First-principles data

| formula | space group | theory | remark | ΔH_mix relative to Hg2Mg2S3Te (P4mm) and Sn2Mg2S3Te (P4mm) [meV per atom] |
|---|---|---|---|---|
| Mg4HgSn3S6Te2 | #107 | DFT (PBEsol) | doubtful: the cell and its end members may not have kept one structure | -6.982 |